Calculated properties

GGA-PBEsol run on BaLaZnNbO₆ (P1), under uniaxial strain of -3% in the [001] direction finished: longest Ba–X distance (X = first-shell neighbor) = 3.173 Å, mean transverse strain ε_trans = 1.122 %